DFT results

Sn3Pb2SrTe6 (No. 12) by r2SCAN+rVV10 → calculated direct band gap with SOC 0.47 eV